First-principles data

| compound | space group | case | functional | result |
|---|---|---|---|---|
| CsK2InBi2 | Ibam | - | r²SCAN+rVV10 | ⟨V_Bader⟩(Cs) 45.2 Å³; ⟨V_Bader⟩(K) 26.9 Å³; ⟨V_Bader⟩(In) 27.8 Å³; ⟨V_Bader⟩(Bi) 66.3 Å³ |
| ordered YCuGe₀.₅Si₀.₅ | P6̄m2 | - | r2SCAN | principal EFG component V_zz at the Y site -1.24 ×10²¹ V/m²; η of the EFG at Y 0.00; principal EFG component V_zz at the Ge site 1.22 ×10²¹ V/m²; η of the EFG at Ge 0.00; Ge quadrupolar coupling magnitude 5.76 MHz; Ge NQR frequency ν_NQR (highest line) 0.961 MHz |
| Ge₂Ga₂Te₅ | P3̄m1 | under biaxial strain of +1% in the (0001) plane | r²SCAN+rVV10 | density of states N(E) averaged over approximately E_F ± 0.2 eV 0.318 states/eV per atom; half-trace of the in-plane stress tensor (compression negative) 0.900 GPa |
| triclinic HfZrO₄(001) [baddeleyite (001)] on top of monoclinic HfS₃(001) | - | - | r²SCAN+rVV10 | W_sep 0.328 J/m^2; shortest distance across the interface 2.93 Å; interface dipole 0.497 eV |
| Ta₄MoCr | P4/mmm | (110)-oriented surface, 6.7 Å thick film | HSE03 | calculated E_gap 0.0 eV |
| ZrIn₂Si | I4/mmm | - | PBEsol | bulk resistivity at room temperature 27 μΩ·cm |
| GeSeS | I4̄2d | random solid solution | r²SCAN+rVV10 | heat of mixing 5.8 meV/atom; solid-solution interaction parameter W 0.035 eV per shared site; crystal density 4.03 g cm⁻³; volume in excess of the Vegard's law prediction 0.6 % |
| tetragonal strontium bismuth tantalum oxide | - | electrons in the conduction band | HSE06 with spin–orbit coupling | Seebeck coefficient S at T = 600 K and doping concentration 1e+18 cm⁻³ -618 μV K⁻¹; Seebeck coefficient S at T = 600 K and doping concentration 1e+19 cm⁻³ -420 μV K⁻¹; Seebeck coefficient S at T = 600 K and doping concentration 1e+20 cm⁻³ -226 μV K⁻¹; Seebeck coefficient S at T = 600 K and doping concentration 1e+21 cm⁻³ -52 μV K⁻¹ |